According to GGA-PBEsol, PtNi2Ge3 [#123] has a unit cell volume of 81.45 Å³ and a number of formula units Z of 1.
At the r2SCAN+rVV10 level, AuInTe2 [Pccm] shows a unit cell volume of 258.0 Å³ and a number of atoms in the cell of 8.
According to MACE-MPA-0 (machine-learned potential), RePtNiGa [#216] (remark: not the ground state) has a unit cell volume of 228.8 Å³ and a number of formula units Z of 4.
According to r2SCAN+rVV10, InGa3Te4 [#186] has a unit cell volume of 506.6 Å³ and a number of formula units Z of 2.
According to PET-OMAD-S (machine-learned potential), ZrSi2 [#139] has a unit cell volume of 96.75 Å³, a number of formula units Z of 2 and a volume per atom of 16.12 Å³.
According to HSE, Na2Li3B5O10 [P21/c] has a unit cell volume of 796.8 Å³, a number of formula units Z of 4 and a volume per atom of 9.960 Å³.
According to r2SCAN+D3(BJ), HfPtSe4 [#12] has a unit cell volume (Z = 2) of 284.1 Å³.
At the GGA-PBEsol level, CuAlCl4 [I-4] shows a unit cell volume (Z = 2) of 293.6 Å³ and a volume per atom of 24.46 Å³.
At the r²SCAN level, W2Ni6MgZn3 [#107] shows a unit cell volume of 296.5 Å³ and a number of formula units Z of 2.
At the GGA-PBE level, Cu(AsF6)F [#74] shows a unit cell volume (Z = 4) of 574.6 Å³.
According to r²SCAN, AuCu2GaTe4 [#38] has a unit cell volume (Z = 2) of 436.7 Å³ and a volume per atom of 27.29 Å³.
At the GGA-PBEsol level, Sn6S5Se [#164] shows a unit cell volume (Z = 1) of 288.7 Å³ and a volume per atom of 24.06 Å³.
According to r²SCAN, WPt [#51] has a unit cell volume (4 atoms) of 61.00 Å³ and a volume per atom of 15.25 Å³.
At the r2SCAN+rVV10 level, LiCuCdSiSe4 [#82] shows a unit cell volume of 363.0 Å³ and a number of atoms in the cell of 16.
According to HSE, NbN [Pm-3m] has a unit cell volume of 75.13 Å³, a number of formula units Z of 3 and a volume per atom of 12.52 Å³.
At the r²SCAN level, KBaLaTeO6 [P21] shows a unit cell volume of 316.2 Å³ and a number of atoms in the cell of 20.
At the rev-vdW-DF2 level, Rb3TlCl4 [#139] shows a unit cell volume (16 atoms) of 565.3 Å³ and a volume per atom of 35.33 Å³.
According to r²SCAN, BaMn4GeSe3 [#38] has a unit cell volume (Z = 2) of 472.7 Å³ and a volume per atom of 26.26 Å³.
According to r²SCAN, CoZr2GeTe2 [#115] has a unit cell volume (Z = 1) of 137.6 Å³.
According to r²SCAN, SrLaZnNbO6 [#1] (remark: doubtful) has a unit cell volume of 127.9 Å³ and a number of formula units Z of 1.
According to GFN1-xTB (tight binding), SnSi3 [#115] has a unit cell volume of 96.45 Å³, a number of formula units Z of 1 and a volume per atom of 24.11 Å³.
At the r2SCAN+rVV10 level, Sn3Ge [Fm-3m] shows a unit cell volume of 390.5 Å³ and a number of formula units Z of 4.
According to MACE-MPA-0 (machine-learned potential), FeNiSe2 [#164] has a unit cell volume of 63.23 Å³ and a number of formula units Z of 1.
According to r²SCAN, La2MgC [#194] has a unit cell volume (Z = 2) of 222.3 Å³ and a volume per atom of 27.79 Å³.